[LAK] Cs2TeI6 (space group Fm-3m): conventional cell volume (36 atoms) = 1701 Å³
[MACE-MPA-0 (machine-learned potential)] PbSnO3 (space group R-3c, No. 167): volume of the conventional unit cell (hexagonal axes, 30 atoms) = 419.9 Å³
[PBE] K5Cl4I (space group P4/mmm, No. 123): unit cell volume = 347.9 Å³, number of atoms in the cell = 10
[PBEsol] HgZnSe2 (space group P3m1, No. 156): conventional cell volume = 101.9 Å³, number of formula units Z = 1, volume per atom = 25.49 Å³